Calculated properties

KAuSe in Cmcm was studied in PBEsol, where its lowest optical phonon at the zone centre (negative if imaginary) equals 11.17 cm⁻¹, its mean linear thermal expansion coefficient at 300 K equals 34.62 10⁻⁶/K, its mean Grüneisen parameter at 300 K equals 1.089, its heat capacity at constant pressure at 300 K equals 75.18 J/(mol K) and its entropy at 298.15 K equals 145.98 J/(mol K).

MgZrIr in Pnma was studied in r2SCAN, where its energy above hull equals 0.0 meV/atom, its cohesive energy equals 5.53 eV/atom, its states at Fermi level equals 0.57 per eV per atom, its unenhanced Sommerfeld coefficient equals 3.99 mJ/(mol K²), its density equals 9.39 g/cm³ and its formation energy with spin-orbit coupling equals -0.677 eV/atom.

Within PBEsol+DMFT, Zr₂NiSi in Pmma is found to have an electronic heat capacity coefficient γ of 8.300 mJ/(mol K²).

HfVPtS6 in P3m1 was studied in PBEsol+DMFT, where its electronic heat capacity coefficient γ equals 40.860 mJ/(mol K²).

Within r²SCAN+rVV10, non-crystalline Zr₀.₅₉Hf₀.₄₁Ox (remark: a learned potential made the glass) is found to have a vibrational entropy at 300 K of 2.33 k_B per atom and a zero-point energy of 67.8 meV/atom.

Within r²SCAN+U+rVV10, RbTiBr₃ in P-1 is found to have a vibrational entropy (50 K) of 51.5 J/(mol K), a vibrational entropy (100 K) of 109.5 J/(mol K), a vibrational entropy (200 K) of 185.5 J/(mol K), a vibrational entropy (298 K) of 233.0 J/(mol K), a vibrational entropy (600 K) of 318.5 J/(mol K) and a vibrational entropy (1000 K) of 382.0 J/(mol K).

Within r2SCAN, Co5Si in C2/m is found to have an energy above hull of 39 meV/atom, a cohesive energy of 4.84 eV/atom, a states at Fermi level of 0.65 per eV per atom, an unenhanced Sommerfeld coefficient of 9.12 mJ/(mol K²) and a density of 8.27 g/cm³.

Within r²SCAN+rVV10, KPu₄S₈ in C2/m is found to have an energy above hull of 114 meV/atom, a cohesive energy of 4.88 eV/atom, a states at Fermi level of 0.88 per eV per atom, an unenhanced Sommerfeld coefficient of 26.9 mJ/(mol K²), a density of 5.03 g/cm³ and a formation energy with spin-orbit coupling of -1.792 eV/atom.

Sr₂Co₂Si₂C in C2/m was studied in r2SCAN, where its energy above hull equals 72 meV/atom, its cohesive energy equals 4.59 eV/atom, its states at Fermi level equals 0.46 per eV per atom, its unenhanced Sommerfeld coefficient equals 7.56 mJ/(mol K²) and its density equals 4.66 g/cm³.

Within r²SCAN, harmonic, V₅P₂N in Pbam (element: V) is found to have a ratio of the lowest phonon gap's upper edge to its lower (1 if there is no gap) by r2SCAN of 1.02, a zero-point energy by r2SCAN of 58.8 meV per atom, a vibrational entropy at 298 K by r2SCAN of 152.8 J/(mol K), a mean frequency of V's vibrations by r2SCAN of 257 cm⁻¹, a mean force constant of V by r2SCAN of 223 N/m and a root-mean-square displacement of V along one axis at 0 K by r2SCAN of 0.0382 Å.

Within r2SCAN, Ti₂MnRh₉ in P4/mmm is found to have an energy above hull of 0.0 meV/atom, a cohesive energy of 5.65 eV/atom, a states at Fermi level of 0.89 per eV per atom, an unenhanced Sommerfeld coefficient of 25.2 mJ/(mol K²) and a density of 10.74 g/cm³.

YPd₃Ga₂ in P6₃/mmc was studied in r2SCAN, where its energy above hull equals 0.0 meV/atom, its cohesive energy equals 4.54 eV/atom, its states at Fermi level equals 0.39 per eV per atom, its unenhanced Sommerfeld coefficient equals 5.52 mJ/(mol K²) and its density equals 8.86 g/cm³.

Within r²SCAN+U, CrTiMoO₆ in P4₂nm is found to have an isochoric heat capacity (50 K) of 13.5 J/(mol K), an isochoric heat capacity (100 K) of 51.3 J/(mol K), an isochoric heat capacity (200 K) of 124.2 J/(mol K), an isochoric heat capacity (298 K) of 164.7 J/(mol K), an isochoric heat capacity (600 K) of 206.1 J/(mol K) and an isochoric heat capacity (1000 K) of 217.8 J/(mol K).

Cs₃Ag₂BaBr₉ in P-3m1 was studied in r²SCAN+rVV10, where its energy above hull equals 84 meV/atom, its cohesive energy equals 3.05 eV/atom, its states at Fermi level equals 0.30 per eV per atom, its unenhanced Sommerfeld coefficient equals 10.8 mJ/(mol K²) and its density equals 4.55 g/cm³.

Ca6YS8 in Fm-3m was studied in r2SCAN, where its energy above hull equals 97 meV/atom, its cohesive energy equals 4.96 eV/atom, its states at Fermi level equals 0.58 per eV per atom, its unenhanced Sommerfeld coefficient equals 20.4 mJ/(mol K²) and its density equals 2.65 g/cm³.

Y₃RhTe in P2₁/m was studied in r²SCAN+rVV10, where its energy above hull equals 126 meV/atom, its cohesive energy equals 5.18 eV/atom, its states at Fermi level equals 0.66 per eV per atom, its unenhanced Sommerfeld coefficient equals 7.80 mJ/(mol K²), its density equals 5.75 g/cm³ and its formation energy with spin-orbit coupling equals -0.901 eV/atom.

Ni5GeP2 in Immm was studied in r2SCAN, where its energy above hull equals 68 meV/atom, its cohesive energy equals 4.63 eV/atom, its states at Fermi level equals 0.59 per eV per atom, its unenhanced Sommerfeld coefficient equals 11.04 mJ/(mol K²) and its density equals 7.52 g/cm³.

ZrW₂Cr₃N₆ in P312 was studied in PBEsol+DMFT, where its electronic heat capacity coefficient γ equals 37.58 mJ/(mol K²).

Within r2SCAN, HfTa₄Ru₅ in P4/mmm is found to have an energy above hull of 75 meV/atom, a cohesive energy of 7.41 eV/atom, a states at Fermi level of 0.68 per eV per atom, an unenhanced Sommerfeld coefficient of 16.0 mJ/(mol K²), a density of 14.65 g/cm³ and a formation energy with spin-orbit coupling of -0.451 eV/atom.

Within r²SCAN+U, TiTaO₄ in I4₁md is found to have an isochoric heat capacity (50 K) of 14.4 J/(mol K), an isochoric heat capacity (100 K) of 42.0 J/(mol K), an isochoric heat capacity (200 K) of 88.2 J/(mol K), an isochoric heat capacity (298 K) of 112.8 J/(mol K), an isochoric heat capacity (600 K) of 138.0 J/(mol K) and an isochoric heat capacity (1000 K) of 145.2 J/(mol K).

Within r²SCAN+rVV10, amorphous Al48Si24B19Zr9 oxide (remark: a learned potential made the glass) is found to have a vibrational entropy at 300 K of 1.68 k_B per atom and a zero-point energy of 99.4 meV/atom.

Within r2SCAN, Y2TiMnSi2 in P-4m2 is found to have an energy above hull of 0.0 meV/atom, a cohesive energy of 4.96 eV/atom, a states at Fermi level of 0.44 per eV per atom, an unenhanced Sommerfeld coefficient of 6.24 mJ/(mol K²) and a density of 4.67 g/cm³.

Within r2SCAN, amorphous Ta50Ir50 (remark: a learned potential made the glass; some cells are partly ordered) is found to have a vibrational entropy at 300 K of 4.82 k_B per atom and a zero-point energy of 23.6 meV/atom.

Ti₂MoRh in P4/mmm was studied in r2SCAN, where its energy above hull equals 16 meV/atom, its cohesive energy equals 5.66 eV/atom, its states at Fermi level equals 0.61 per eV per atom, its unenhanced Sommerfeld coefficient equals 5.76 mJ/(mol K²) and its density equals 8.13 g/cm³.